InCu5 (P-3m1) / DFT-LDA / density of states within about 0.4 eV of the Fermi level: 0.306 states/eV per atom
tetragonal Mo2 Ru4 Si5 Ti1 (I4/mmm, No. 139) / DFT-LDA / density of states within about 0.4 eV of the Fermi level: 0.499 states/eV per atom
orthorhombic N2 V2 W1 Zr1 (Pmma, No. 51) / GGA-PBEsol / density of states within about 0.4 eV of the Fermi level: 0.510 states/eV per atom / energy relative to the P4mm order: -45.48 meV/atom
orthorhombic Cd1 Fe1 Sn5 (Ama2, No. 40) / DFT-LDA / density of states within about 0.4 eV of the Fermi level: 0.611 states/eV per atom